[r2SCAN meta-GGA] NaO8Sr6 (P21/c): surface area fraction of the dominant form on the equilibrium crystal shape = 67 %, equilibrium morphology flatness = 3.68